Hf2N2O (I4/mmm) by SevenNet-0 (machine-learned potential) → cell volume V 174.2 Å³, number of formula units Z 2
Cs4HgP2 (R-3m) by PBEsol → volume of the conventional unit cell (hexagonal axes, 21 atoms) 905.6 Å³
TaNbIn (I4mm) by PET-OMat-S (machine-learned potential) → unit cell volume 116.8 Å³, number of atoms in the cell 6, volume per atom 19.46 Å³
PbSnF8 (C2/c) by r2SCAN+rVV10 → unit cell volume (40 atoms) 508.0 Å³
CaAu2Al (P63/mmc) by r2SCAN → conventional cell volume 166.7 Å³, number of atoms in the cell 8
Li2Zn (R3m) by PET-OMat-S (machine-learned potential) → unit cell volume (hexagonal axes, 9 atoms) 149.6 Å³, volume per atom 16.62 Å³
Sr2CoB2O6 (C2/m) by PBEsol → unit cell volume 246.1 Å³, number of formula units Z 2
Sr2Pd4BiAsP2 (Amm2) by SCAN → unit cell volume 404.0 Å³, number of atoms in the cell 20